At the r2SCAN level, AgZn2InS4 (I-4) shows a magnetic moment of 0.00 μB per formula unit.
According to r2SCAN, Hf4C3N (Pm-3m) has a magnetic moment per formula unit of 0.00 μB.
At the r2SCAN+D4 level, ThS2 (P63/mmc) shows a net magnetic moment of 0.00 μB/formula unit.
According to HSE06, Er2(SO4)3 (Pbcn) (remark: 4f moments left out) has a total magnetic moment of 0.00 μB per formula unit.
According to PBEsol+U+SOC, AmI2 (P21/c) has a magnetic moment per formula unit of 6.74 μB.
According to PBE, LaCeNiO4 (I4mm) (remark: doubtful) has a total magnetic moment per formula unit of 0.00 μB.
According to r2SCAN, PbAu2O4 (I41/a) has a total magnetic moment per formula unit of 0.00 μB.
According to HSE06+D3, Pt6S5Br2 (I-4m2) has a total magnetic moment of 0.00 μB per formula unit.